DFT results

Ag$_{4}$Al in C2/m, monoclinic | DFT-PBEsol | unit cell volume 163.0 Å³ | number of formula units Z 2 | volume per atom 16.30 Å³
ordered CdSe$_{0.25}$Te$_{0.25}$S$_{0.5}$ in Amm2, orthorhombic | DFT-PBEsol | unit cell volume 445.6 Å³ | number of atoms in the cell 16 | volume per atom 27.85 Å³
delafossite AgNiO$_{2}$ in R$\bar{3}$m, rhombohedral | DFT-PBE | cell volume V (hexagonal axes) 140.4 Å³ | number of atoms in the cell 12
BiO$_{5}$Ru in P2$_{1}$, monoclinic | r2SCAN+rVV10 | conventional cell volume 194.9 Å³ | number of atoms in the cell 14
FeSe$_{2}$ in Pbca, orthorhombic | DFT (r2SCAN) | unit-cell volume (24 atoms) 389.8 Å³
BaNb$_{2}$O$_{8}$Ti in C2/m, monoclinic | hybrid DFT (HSE06) | unit cell volume 405.8 Å³ | number of atoms in the cell 24
YScN2 in P4/mmm | LAK | volume of the conventional unit cell (Z = 1) 53.88 Å³
GaI3 in R-3 | r2SCAN+D4 | cell volume (hexagonal axes, 24 atoms) 867.8 Å³
alpha-quartz O$_{2}$Si in P3$_{2}$21, trigonal | DFT-PBEsol | conventional cell volume (9 atoms) 116.1 Å³
LiRhTe$_{2}$ in P$\bar{3}$m1, trigonal | DFT-PBEsol | volume of the unit cell 83.08 Å³ | number of atoms in the cell 4
N$_{2}$Ta$_{3}$Ti in P3m1, trigonal | optPBE-vdW | unit-cell volume 80.17 Å³ | number of formula units Z 1 | volume per atom 13.36 Å³
Mo$_{2}$NbReS$_{8}$ in Pm, monoclinic | PBE+D3(BJ) | volume of the unit cell 208.3 Å³ | number of atoms in the cell 12
LiMnO$_{4}$Ta in P4$_{3}$22, tetragonal | PBE+U | unit cell volume 338.2 Å³ | number of formula units Z 4 | volume per atom 12.08 Å³
RhTi$_{2}$ in I4/mmm, tetragonal | hybrid DFT (HSE06) | conventional cell volume (6 atoms) 90.36 Å³ | volume per atom 15.06 Å³
Ni2AuAl5 in P2 | DFT (r2SCAN) | conventional cell volume (Z = 1) 111.4 Å³
Se$_{2}$Te$_{2}$WZr in P$\bar{3}$m1, trigonal | rev-vdW-DF2 | unit-cell volume 146.8 Å³ | number of formula units Z 1